DFT results

orthorhombic PdSbO4 in Cmmm, #65 by r2SCAN → largest atomic moment 0.49 μB, magnetisation 0.00 T, size of the spin polarisation at Fermi level 0.0 %, lead of parallel spins over the best other order -18 meV per magnetic atom
LiCu3Be(BF4)F8 in P1 by r2SCAN+rVV10 → largest atomic moment 0.77 μB, magnetisation 0.00 T
ScTiCu4 in P4/mmm by r2SCAN (remark: the magnetic order is undecided) → largest atomic moment 0.36 μB, magnetisation 0.00 T, size of the spin polarisation at Fermi level 0.0 %, lead of parallel spins over the best other order -3 meV per magnetic atom
orthorhombic Ti3O3N2F4 in Amm2, #38 by r2SCAN → largest atomic moment 0.54 μB, magnetisation 0.00 T, size of the spin polarisation at Fermi level 0.0 %, lead of parallel spins over the best other order -33 meV per magnetic atom
Y2Co3 in Cmce by PBE → largest atomic moment 1.41 μB, magnetisation 0.00 T, size of the spin polarisation at Fermi level 0.0 %, lead of parallel spins over the best other order -7 meV per magnetic atom
monoclinic LiZnMn2S4 in Pc, #7 by r2SCAN → largest atomic moment 3.99 μB, magnetisation 0.64 T, size of the spin polarisation at Fermi level 100 %, lead of parallel spins over the best other order 13 meV per magnetic atom
monoclinic Pb3FeAs8O24 in P2/m, #10 by r2SCAN+U+rVV10 (remark: the magnetic order is undecided) → largest atomic moment 3.63 μB, magnetisation 0.11 T, lead of parallel spins over the best other order 0.0 meV per magnetic atom
monoclinic Fe2OF4 in P2/m, #10 by PBE+U → largest atomic moment 3.85 μB, magnetisation 0.00 T, lead of parallel spins over the best other order -250 meV per magnetic atom
hexagonal RbVF3 in P63/mmc, #194 by r2SCAN+rVV10 → largest atomic moment 2.12 μB, magnetisation 0.00 T, lead of parallel spins over the best other order -203 meV per magnetic atom
cubic NbV2Al in Fm-3m, #225 by r2SCAN → largest atomic moment 2.10 μB, magnetisation 0.00 T, lead of parallel spins over the best other order -367 meV per magnetic atom
trigonal Y4Ni4I in P-3m1, #164 by r2SCAN+rVV10 (remark: the magnetic order is undecided) → largest atomic moment 0.36 μB, magnetisation 0.00 T, size of the spin polarisation at Fermi level 0.0 %, lead of parallel spins over the best other order -1.8 meV per magnetic atom
orthorhombic Cr2SI2 in Fddd, #70 by r2SCAN+rVV10 → largest atomic moment 3.42 μB, magnetisation 0.63 T, lead of parallel spins over the best other order 13 meV per magnetic atom
Mg5Mn2O8 in Immm by PBE+U → largest atomic moment 4.21 μB, magnetisation 0.00 T, lead of parallel spins over the best other order -4 meV per magnetic atom
Co2ReN3 in P4/mmm by r2SCAN → largest atomic moment 1.31 μB, magnetisation 0.72 T, size of the spin polarisation at Fermi level 33 %, lead of parallel spins over the best other order 14.5 meV per magnetic atom
orthorhombic LuMn2 in Cmcm, #63 by r2SCAN → largest atomic moment 3.75 μB, magnetisation 0.00 T, size of the spin polarisation at Fermi level 0.0 %, lead of parallel spins over the best other order -255 meV per magnetic atom
rhombohedral CsRuCl6 in R-3, #148 by r2SCAN+rVV10 → largest atomic moment 1.74 μB, magnetisation 0.00 T, lead of parallel spins over the best other order -29 meV per magnetic atom
hexagonal Gd7Pd3 in P63mc, #186 by PBE → largest atomic moment 7.17 μB, magnetisation 2.22 T, size of the spin polarisation at Fermi level 17 %, lead of parallel spins over the best other order 0.0 meV per magnetic atom
LaRe4Sb12 in Im-3 by r2SCAN → largest atomic moment 0.52 μB, magnetisation 0.09 T, size of the spin polarisation at Fermi level 5 %, lead of parallel spins over the best other order 19 meV per magnetic atom
Tl2HgPdF6 in C2/m by r2SCAN → largest atomic moment 1.34 μB, magnetisation 0.00 T, lead of parallel spins over the best other order -48 meV per magnetic atom
monoclinic Sr8Fe2As2Se7 in C2/m, #12 by r2SCAN+rVV10 → largest atomic moment 3.13 μB, magnetisation 0.00 T, size of the spin polarisation at Fermi level 0.0 %, lead of parallel spins over the best other order -180 meV per magnetic atom
monoclinic K3NaFeCl6 in P21/m, #11 by r2SCAN+U (remark: the magnetic order is undecided) → largest atomic moment 3.57 μB, magnetisation 0.10 T
K2AgCeBr6 in Fm-3m by r2SCAN → largest atomic moment 1.01 μB, magnetisation 0.03 T, lead of parallel spins over the best other order 0.0 meV per magnetic atom
triclinic nickelic hydroxide in P1, #1 by r2SCAN+U+rVV10 → largest atomic moment 1.62 μB, magnetisation 0.25 T, lead of parallel spins over the best other order 8 meV per magnetic atom
cubic TlNiCl3 in Pm-3m, #221 by r2SCAN+U+rVV10 → largest atomic moment 1.63 μB, magnetisation 0.00 T, lead of parallel spins over the best other order -144.8 meV per magnetic atom
VMnCo3Sn in C2/m by r2SCAN → largest atomic moment 3.50 μB, magnetisation 1.05 T, size of the spin polarisation at Fermi level 100 %, lead of parallel spins over the best other order 66 meV per magnetic atom
tetragonal BaLaFeO4 in I4mm, #107 by r2SCAN → largest atomic moment 3.69 μB, magnetisation 0.00 T, lead of parallel spins over the best other order -210 meV per magnetic atom
orthorhombic Sc3BN in Cmcm, #63 by r2SCAN → largest atomic moment 0.17 μB, magnetisation 0.06 T, size of the spin polarisation at Fermi level 16 %, lead of parallel spins over the best other order 0.1 meV per magnetic atom
V2Pt in Fm-3m by PBE → largest atomic moment 1.41 μB, magnetisation 0.00 T, size of the spin polarisation at Fermi level 0.0 %, lead of parallel spins over the best other order -30 meV per magnetic atom
monoclinic Sr2MnFeO6 in Cc, #9 by r2SCAN+U → largest atomic moment 3.27 μB, magnetisation 0.00 T, lead of parallel spins over the best other order -19 meV per magnetic atom
monoclinic BeMnCrO4 in P21/c, #14 by r2SCAN+U → largest atomic moment 3.38 μB, magnetisation 0.54 T, lead of parallel spins over the best other order -21 meV per magnetic atom
cubic Fe2TiGa in Fm-3m, #225 by r2SCAN → largest atomic moment 2.56 μB, magnetisation 0.81 T, size of the spin polarisation at Fermi level 67 %
TlCrSnS4 in Pm by r2SCAN+rVV10 → largest atomic moment 2.75 μB, magnetisation 0.00 T, lead of parallel spins over the best other order -19 meV per magnetic atom